Compound	Symmetry	Case	Method	Remark	Result	measured
a-As₀.₁₇Sb₀.₅Se₀.₂₄S₀.₀₉	-	-	r2SCAN+rVV10	a learned potential made the glass	mass density 5.39 g/cm^3	-
orthorhombic Sc₃CoC₄	Immm, orthorhombic	-	DFT (r2SCAN)	-	ρ 4.54 g/cm^3; energy relative to competing phases -50 meV atom⁻¹; cohesive energy (E_coh) 6.44 eV per atom; D(E_F) 0.26 per eV per atom	-
hexagonal ZnCoPd₆	P-6m2, hexagonal	1 + 1 superlattice	DFT (PBEsol)	-	ρ 11.32 g/cm^3; average nearest-neighbor distance ⟨d_NN⟩ 2.678 angstrom; length of lattice vector a 5.403 angstrom; c lattice constant 4.426 angstrom; mean interatomic distance between zinc and its 12 nearest neighbouring atoms 2.703 angstrom; mean interatomic distance between cobalt and its 12 nearest neighbouring atoms 2.697 angstrom	-
Sn2WO4	R-3	no spin	r2SCAN+rVV10	-	ρ 7.60 g/cm^3; cohesive energy (E_coh) 5.40 eV per atom	-
orthorhombic Zr₂Ti	Cmcm, orthorhombic	-	DFT (r2SCAN)	-	ρ 5.93 g/cm^3	-
a-Zr₀.₆₅Ta₀.₂₉Hf₀.₀₆O₂.₁₅	-	-	r2SCAN+rVV10	a learned potential made the glass	mass density 6.556 g/cm^3; Young modulus 125.377 GPa; ⟨CN_cation⟩ 6.479; mean bond distance 2.094 angstrom; formation energy E_f -3.467 eV per atom	-
SrNiPdSi	P63mc	-	DFT (r2SCAN)	-	ρ 5.884 g/cm^3; average nearest-neighbor distance ⟨d_NN⟩ 2.593 angstrom; length of lattice vector a 4.142 angstrom; c lattice constant 10.67 angstrom; minimum nearest-neighbour distance for Pd 2.456 angstrom	-
wurtzite AlP	P6₃mc, hexagonal	-	DFT (r2SCAN)	-	ρ 2.34 g/cm^3; energy relative to competing phases 5 meV atom⁻¹; cohesive energy (E_coh) 4.24 eV per atom	AlP (F-43m): cohesive energy 4.26 eV per atom; AlP (cubic, F-43m): density 2.4 g/cm³ (300 K)
tetragonal ordered W₀.₃₇₅Mo₀.₆₂₅	P4/mmm, tetragonal	-	DFT (r2SCAN)	-	ρ 13.61 g/cm^3; average nearest-neighbor distance ⟨d_NN⟩ 2.733 angstrom; length of lattice vector a 3.157 angstrom; c lattice constant 12.63 angstrom; average Mo-site bond length (first coordination sphere) 2.892 angstrom	-
Fe2Ni3Si3	Cmcm	-	DFT (r2SCAN)	-	ρ 6.89 g/cm^3; energy relative to competing phases 27 meV atom⁻¹; cohesive energy (E_coh) 5.05 eV per atom; D(E_F) 0.33 per eV per atom	-
orthorhombic GeO	P2₁2₁2₁, orthorhombic	-	DFT (r2SCAN)	-	ρ 4.77 g/cm^3; energy relative to competing phases 190 meV atom⁻¹; cohesive energy (E_coh) 4.53 eV per atom	-
amorphous Si60Al40 oxynitride with 45% N	-	-	r2SCAN+rVV10	a learned potential made the glass	mass density 2.933 g/cm^3; Young modulus 172.426 GPa; ⟨CN_cation⟩ 4.128; mean bond distance 1.752 angstrom; formation energy E_f -2.127 eV per atom	-
rhombohedral Gd₂Ir₃Si	R-3m, rhombohedral	-	DFT (r2SCAN)	-	ρ 14.50 g/cm^3; energy relative to competing phases 25 meV atom⁻¹; cohesive energy (E_coh) 6.64 eV per atom; D(E_F) 0.52 per eV per atom	-
rhombohedral CaNS₃	R-3, rhombohedral	-	r2SCAN+D3(BJ)	-	ρ 2.582 g/cm^3; average nearest-neighbor distance ⟨d_NN⟩ 1.918 angstrom; length of lattice vector a 6.019 angstrom; c lattice constant 18.48 angstrom; mean bond length between the N site and its 4 nearest neighbours 1.935 angstrom	-
BiP4	Amm2	no spin	r2SCAN+rVV10	-	ρ 4.63 g/cm^3; cohesive energy (E_coh) 3.32 eV per atom; D(E_F) 0.06 per eV per atom	-
monoclinic BaAuO₂	C2/m, monoclinic	-	DFT (r2SCAN)	-	ρ 8.41 g/cm^3; energy relative to competing phases 53 meV atom⁻¹; cohesive energy (E_coh) 4.39 eV per atom	-